- HfZrO₄ [Pc], hafnium–oxygen divacancy (Vac_Hf–Vac_O), ordered alloy: DFT-HSE06 (remark: the host may rearrange around v_Hf–v_O(+2); a lower state of v_Hf–v_O(+2) may be missing; v_Hf(0) can rearrange into a lower defect; the host may rearrange around v_Hf(0); v_Hf can rearrange into a lower defect) binding energy (positive if they attract) (Fermi level at the host's own trapped hole's level) 1.43 eV
- wurtzite GaN, Al-vacancy pair (Al_Ga–Vac_Ga): DFT-HSE06 binding energy (positive if they attract) (Fermi level at the valence band's top) 0.00 eV, binding energy (positive if they attract) (Fermi level at mid-gap) 0.05 eV, binding energy (positive if they attract) (Fermi level at the conduction band's bottom) 0.08 eV, binding energy (positive if they attract) (between neutral defects) 0.02 eV
- alpha-Al2O3 [R-3c], La on Al's site next to Zn on Al's site: PBE0 (remark: the host may rearrange around La_Al–Zn_Al(+2)) binding energy (positive if they attract) (La_Al(+1) + Zn_Al(+1) → La_Al–Zn_Al(+2)) 0.54 eV
- diamond cubic Si, P-P pair (P_Si–P_Si): DFT-r2SCAN binding energy (positive if they attract) (P_Si(+1) + P_Si(+1) → P_Si–P_Si(+2)) -0.87 eV
- polar orthorhombic HfO₂ [Pca2₁], Si-vacancy pair (Si_Hf–Vac_O): DFT-HSE06 binding energy (positive if they attract) (Fermi level at the host's own trapped hole's level) 0.72 eV, binding energy (positive if they attract) (Fermi level at mid-gap) 1.40 eV, binding energy (positive if they attract) (between neutral defects) 0.64 eV
- 4H-SiC [P63mc], Ti on Si's site next to a vacancy of C: DFT-r2SCAN binding energy (positive if they attract) (Ti_Si(0) + v_C(+2) → Ti_Si–v_C(+2)) 0.78 eV, binding energy (positive if they attract) (Ti_Si(0) + v_C(+1) → Ti_Si–v_C(+1)) 1.50 eV, binding energy (positive if they attract) (Ti_Si(0) + v_C(0) → Ti_Si–v_C(0)) 1.95 eV, binding energy (positive if they attract) (Ti_Si(0) + v_C(-1) → Ti_Si–v_C(-1)) 2.64 eV, binding energy (positive if they attract) (Ti_Si(0) + v_C(-2) → Ti_Si–v_C(-2)) 2.89 eV
- monoclinic ZrO₂ [P2₁/c], Ge-Ti pair (Ge_Zr–Ti_Zr): DFT-HSE06 binding energy (positive if they attract) (Fermi level at mid-gap) 0.22 eV, binding energy (positive if they attract) (Fermi level at the conduction band's bottom) -0.24 eV, binding energy (positive if they attract) (between neutral defects) 0.22 eV
- monoclinic Ga₂O₃, Cl-Zn pair (Cl_O–Zn_Ga): PBE0 binding energy (positive if they attract) (Cl_O(+1) + Zn_Ga(+1) → Cl_O–Zn_Ga(+2)) 0.19 eV, binding energy (positive if they attract) (Cl_O(+1) + Zn_Ga(0) → Cl_O–Zn_Ga(+1)) 0.53 eV, binding energy (positive if they attract) (Cl_O(+1) + Zn_Ga(-1) → Cl_O–Zn_Ga(0)) 0.99 eV
- α-quartz SiO₂, F-P pair (F_O–P_Si): DFT-HSE06 binding energy (positive if they attract) (Fermi level at mid-gap) 0.48 eV
- α-quartz GeO₂ [P3₁21], Hf-Y pair (Hf_Ge–Y_Ge): PBE0 (remark: Hf_Ge–Y_Ge(0) is lower with its parts further apart; Y_Ge can rearrange into a lower defect) binding energy (positive if they attract) (Hf_Ge(0) + Y_Ge(0) → Hf_Ge–Y_Ge(0)) 0.20 eV